At the AM05 level, tetragonal Bi₂O₂Se in I4/mmm, tetragonal (uniaxial strain ∥ [001]: +1.5%, transverse dimensions constant) shows a theoretical band gap of 0.48 eV.
At the HSE level, the (10-17) surface of smithsonite (ZnCO3) in R-3c (ending in half a plane of ZnO2 over CO and ZnO2, from the bulk band edges) shows a surface ionization energy of 8.27 eV.
According to r2SCAN+rVV10, SiO₂(001) [I-42d] deposited on ZnGeAs₂(100) has a shortest distance across of 1.79 Å.
At the r²SCAN level, CuAu2PS4 in P1 shows a field gradient Vzz (Cu) of -1.31 ×10²¹ V/m², a field gradient's asymmetry (Cu) of 0.92, a quadrupole coupling size (Cu) of 7.00 MHz, a highest NQR line (Cu) of 3.96 MHz, a field gradient Vzz (P) of 0.61 ×10²¹ V/m² and a field gradient's asymmetry (P) of 0.15.
At the r2SCAN with HSE06 band edges level, Fe on the Al site in orthorhombic Al₄Bi₂O₉ in Pbam, orthorhombic (Wyck. 4e, frac. coords [0, 0, 0.26]) shows a unpaired electrons (charge +2) of 3, a unpaired electrons (charge +1) of 4, a unpaired electrons (charge 0) of 5 and a unpaired electrons (charge -1) of 4.
At the r²SCAN level, monoclinic Au₂PbRb₂ in C2/c, monoclinic shows a nearest neighbours (Au–Au) of 2.83 Å, a nearest neighbours (Au–Pb) of 2.90 Å and a nearest neighbours (Rb–Au) of 3.43 Å.
At the HSE level, C18H24CdN10O6 in P-1 shows a theoretical least direct gap of 4.70 eV and a theoretical band gap with spin-orbit coupling of 4.65 eV.
At the r2SCAN+rVV10 level, trigonal Bi₈Se₇ in P-3m1, trigonal (remark: may be too low, without LO-TO splitting) shows a highest phonon frequency of 172 cm-1.
At the r²SCAN level, vacancy-assisted diffusion of substitutional C on O sites in β-Ga₂O₃ in C2/m, monoclinic (charge state 0) shows a migration barrier (along [0 1 0]) of 2.73 eV, a top of the highest hop in which the guest moves of 2.03 eV, a upper bound on the migration barrier (within the (2 0 -1) plane) of 3.00 eV and a upper bound on the migration barrier (in all three dimensions) of 3.03 eV.
According to r²SCAN, orthorhombic B₆FeLu₂ in Pbam, orthorhombic has a unscreened plasma energy of free electrons of 1.86 eV, a least unscreened plasma energy over polarisations of 1.63 eV, a lowest plasmon of 21.15 eV, a sunlight absorbed by an opaque piece of 52 %, a daylight through a 10 nm film of 26 % and a width of hyperbolic range of 0.00 eV.
According to r²SCAN, MnPt14Ga in Amm2 has a states at the Fermi level per eV per atom of its element (Mn 3d) of 0.22, a states at the Fermi level per eV per atom of its element (Pt 5d) of 0.95, a states at the Fermi level per eV per atom of its element (Ga 4s) of 0.086 and a states at the Fermi level per eV per atom of its element (Ga 4p) of 0.15.
According to r²SCAN, tetragonal AuNiTaTi in P4mm, tetragonal has a shear modulus of 81.2 GPa, a Young's modulus of 213 GPa, a Poisson ratio of 0.31, a density of 13 g/cm³, a hydrostatic bulk modulus of 189 GPa and a universal anisotropy index of 0.56.
According to GGA-PBEsol, Au2HgSnSeTe3 in Cm has a formation energy of -0.07 eV/atom.
According to r2SCAN+rVV10, orthorhombic AtLuSe in Pmmn, orthorhombic has a hole density of states mass of 0.61 m_e, an effective density of valence states at 300 K of 1.2e+19 per cm³ and a distance to the next valence band of 0.16 eV.
According to HSE, monoclinic AlAsGaInP₂ in C2, monoclinic has a formation energy of -0.49 eV/atom.
At the r²SCAN level, ScTi6Ge4 in R-3m shows a field gradient Vzz (Sc) of -3.66 ×10²¹ V/m², a field gradient's asymmetry (Sc) of 0.00, a quadrupole coupling size (Sc) of 19.5 MHz, a highest NQR line (Sc) of 4.17 MHz, a field gradient Vzz (Ti) of -3.78 ×10²¹ V/m² and a field gradient's asymmetry (Ti) of 0.37.
According to DD-RSH-CAM, the Ba vacancy in rhombohedral AlB₃Ba₃O₉ in R-3, rhombohedral has a transition level above valence band (-1/-2) of 2.69 eV and a transition level below conduction band (-1/-2) of 5.57 eV.
At the r²SCAN level, a (100)-oriented surface of triclinic MgMo₃S₄ in P-1, triclinic (outermost layer Mg, subsurface S, from the bulk band edges) shows a surface ionization energy of 4.75 eV.
According to r²SCAN, Ba4CuSb3O12 in Im-3m has a wavelength (dip in reflectance) of 630 nm and a reflectance (dip in reflectance) of 10 %.
At the r2SCAN+rVV10 level, orthorhombic AsBa₄OSb in Cmcm, orthorhombic shows a bulk over shear modulus of 1.83, a longitudinal sound speed of 3.64 km/s, a transverse sound speed of 2.05 km/s, a mean sound speed of 2.28 km/s, a Debye temperature of 209 K and a minimum lattice thermal conductivity of 0.41 W/(m K).
According to r2SCAN+rVV10 with HSE06 band edges, Ia-3 Lu2O3(110) on F-43m ZnSe(110) has a valence offset (film less substrate) of -1.38 eV and a conduction offset (film less substrate) of 1.99 eV.
According to r2SCAN+rVV10, orthorhombic AuO₄S in Pbca, orthorhombic (remark: without LO-TO splitting) has a highest zone-center phonon of 1330 cm-1.
According to r2SCAN+rVV10, triclinic C₁₆H₁₆NO₂Ru in P-1, triclinic has a mean Bader charge (N) of -1.30 e, a mean Bader charge (H) of 0.05 e, a mean Bader charge (Ru) of 0.79 e, a mean Bader charge (C) of 0.13 e and a mean Bader charge (O) of -1.22 e.
According to r2SCAN + spin-orbit coupling, trigonal Cl₆IrLiRb₂ in P-3m1, trigonal has a valence spin splitting of 0.00 meV, a valence spin splitting coefficient α of 0.00 eV Å, a conduction spin splitting of 0.00 meV and a conduction spin splitting coefficient α of 0.00 eV Å.
According to r²SCAN, tetragonal HfRh₂Sn in I4/mmm, tetragonal (remark: metallic, and in good metals electrons carry most of the heat) has a bulk over shear modulus of 2.69, a longitudinal sound speed of 4.85 km/s, a transverse sound speed of 2.42 km/s, a mean sound speed of 2.71 km/s, a Debye temperature of 316 K and a minimum lattice thermal conductivity of 0.83 W/(m K).
According to HSE06 + spin-orbit coupling, holes in monoclinic BF₃S₂ in C2/c, monoclinic has a Seebeck coefficient at 600 K (doping 1e+18 per cm³) of 751 μV/K, a Seebeck coefficient at 600 K (doping 1e+19 per cm³) of 553 μV/K, a Seebeck coefficient at 600 K (doping 1e+20 per cm³) of 355 μV/K and a Seebeck coefficient at 600 K (doping 1e+21 per cm³) of 162 μV/K.
At the r²SCAN level, monoclinic B₃BeLiO₈Sr₂ in P2₁/c, monoclinic shows a highest phonon frequency of 1498 cm-1, a highest longitudinal phonon frequency at gamma of 1498 cm-1, a mean phonon frequency of 542 cm-1, a Debye temperature of the mean phonon frequency of 1041 K, a widest phonon gap of 134 cm-1 and a zero point energy of 100.9 meV/atom.
At the WC level, tetragonal Cu₂GeMgSe₄ in I-4, tetragonal shows a hole mass (harmonic mean over directions) of 0.201 m_e.
At the r2SCAN+rVV10 level, trigonal Al₂Mg₂S₃Te₂ in P-3m1, trigonal (remark: without LO-TO splitting) shows a highest zone-center phonon of 569 cm-1.
According to r²SCAN, In on Hf's site next to La on Hf's site in monoclinic HfO2 in P21/c (remark: the host may rearrange around In_Hf–La_Hf(0)) has a binding energy (positive if they attract) (In_Hf(0) + La_Hf(0) → In_Hf–La_Hf(0)) of 0.72 eV.
At the LDA level, monoclinic Bi₃S₃ScTe₃ in Pm, monoclinic (remark: doubtful: it includes the strain energy of another functional's geometry) shows a formation energy of -0.66 eV/atom.
At the rVV10 level, monoclinic ordered SbN₂Se₀.₅S₁.₅ in Cm, monoclinic shows a bulk modulus of 17 GPa.